{"compound": "Ho2O2(CN2)", "space_group": "P-3m1", "system": "electrons", "method": "r2SCAN + spin-orbit coupling", "largest ratio of power factor to scattering time at 300 K with a thermopower of at least 100 μV/K in magnitude [×10¹⁰ W/(m K² s)]": 3.7, "largest ratio of power factor to scattering time at 600 K with a thermopower of at least 100 μV/K in magnitude [×10¹⁰ W/(m K² s)]": 13}
{"compound": "cubic carbon dioxide", "space_group": "Pa3̄", "system": "Ga_C", "method": "the study of a defect (r2SCAN+rVV10, along one configuration coordinate)", "remark": "relaxed again to a volume 8% smaller than its try's", "defect emission linewidth (FWHM) at T = 300 K [eV]": 0.90, "defect Huang-Rhys factor S": 7.6}
{"compound": "cubic PtNa₂H₆", "space_group": "Fm3̄m", "system": "Nd_Na", "method": "r2SCAN with HSE06 band edges", "E_ZPL (hole capture, initial charge +1) [eV]": 3.38, "structural relaxation energy after a defect of charge +1 captures a hole [eV]": 0.49, "avg. phonon energy (h⁺ capture at q = +1) [meV]": 154, "classical hole capture barrier from the configuration coordinate diagram (initial charge +1) [eV]": 4.29, "PL band maximum ħω_max for radiative capture of a VBM hole in charge state +1 [eV]": 2.89}
{"compound": "CsKSe", "space_group": "Pnma", "method": "r2SCAN+rVV10", "electron density-of-states effective mass [m₀]": 0.29, "Nc at 300 K [cm⁻³]": 3.8e+18, "gap to the next-higher conduction band [eV]": 0.53, "hole effective mass [m₀]": 4.7, "hole density-of-states effective mass [m₀]": 6.2, "VB effective density of states at 300 K [cm⁻³]": 3.9e+20}
{"compound": "hexagonal Ti₃SiB₄", "space_group": "P6̄m2", "method": "r2SCAN", "D_calc [g/cc]": 4.35, "cohesion energy [eV per atom]": 6.41, "density of states at the Fermi energy [per eV per atom]": 0.214}
{"compound": "cubic GaZnMg", "space_group": "F4̄3m", "method": "PBEsol", "remark": "without LO-TO splitting", "highest optical phonon frequency at Γ [cm⁻¹]": 238}
{"compound": "CuCrZrS4", "space_group": "Imma", "method": "r2SCAN", "bulk modulus divided by modulus of rigidity": 2.26, "longitudinal wave velocity [km/s]": 5.82, "transverse wave speed cT [km/s]": 3.07, "average sound speed v_avg [km/s]": 3.43, "Debye temperature TD [K]": 384, "κph,min [W/m·K]": 0.94}
{"compound": "cubic Al₄Co₂₅", "space_group": "I4̄3m", "method": "r2SCAN + spin-orbit coupling", "spin contribution to the magnetization [T]": 1.54}
{"compound": "amorphous SiO2", "system": "N on O's site", "method": "HSE06", "remark": "this method missed its lab check; a learned potential made the glass; HSE06 spreads holes too much in silica", "trap level σ over sites (vertical transition +1 → 0, energies from Ev) [eV]": 1.75, "trap level σ over sites (vertical transition 0 → -1, energies from Ev) [eV]": 0.18, "trap level σ over sites (vertical transition -1 → 0, energies from Ev) [eV]": 0.09}
{"compound": "In2SnS", "space_group": "I-42d", "system": "+4.5% biaxial strain in the (001) plane", "method": "r2SCAN", "strain perpendicular to the (001) plane [%]": -5.311}
{"compound": "NaY2AgSe4", "space_group": "P2/m", "method": "r2SCAN+rVV10", "computed band-gap energy [eV]": 2.0}
{"compound": "hexagonal bismuth phosphate", "space_group": "P3₁21", "system": "electron transport", "method": "HSE06 + spin-orbit coupling", "thermoelectric power (TEP) at 600 K with doping of 1e+18 per cubic centimetre [μV K⁻¹]": -707, "thermoelectric power (TEP) at 600 K with doping of 1e+19 per cubic centimetre [μV K⁻¹]": -509, "thermoelectric power (TEP) at 600 K with doping of 1e+20 per cubic centimetre [μV K⁻¹]": -311, "thermoelectric power (TEP) at 600 K with doping of 1e+21 per cubic centimetre [μV K⁻¹]": -122}